{"compound": "Pd6Te3Se", "space_group": "R3", "method": "TM", "volume of the unit cell (hexagonal axes) [Å³]": 605.3, "number of formula units Z": 3, "volume per atom [Å³]": 20.18}